Computed values

Gd3InO6 (space group R-3) was studied in r2SCAN, where its Neel temperature equals 5.4 K, its mean field temperature equals 11 K, its Curie Weiss temperature equals -16 K, its magnon bandwidth equals 0.87 meV, its fastest magnon speed equals 0.28 km/s and its slowest magnon speed equals 0.17 km/s.

Within r2SCAN, V2Zn3 (space group I4/mmm) (remark: The state that began with all its spins parallel has moments of quite other sizes, and lies 166 meV per spin above this order in r2SCAN, which is far less than in the model. So its spins don't follow the model, and none of these values can be relied on) is found to have a Neel temperature of 992 K, a mean field temperature of 1550 K, a Curie Weiss temperature of -1400 K, a magnon bandwidth of 549 meV, a fastest magnon speed of 160 km/s and a slowest magnon speed of 120 km/s.

Within r2SCAN, Ba2MnZrS5 (space group Cmc21) is found to have a Neel temperature of 35 K, a mean field temperature of 205 K, a Curie Weiss temperature of -205 K, a magnon bandwidth of 22 meV and a fastest magnon speed of 13 km/s.

trigonal LiMnAlF6 (space group P-31c) was studied in r2SCAN+U, where its Neel temperature equals 1.6 K, its mean field temperature equals 2.0 K, its Curie Weiss temperature equals -1.4 K, its magnon bandwidth equals 0.22 meV, its fastest magnon speed equals 0.12 km/s and its slowest magnon speed equals 0.09 km/s.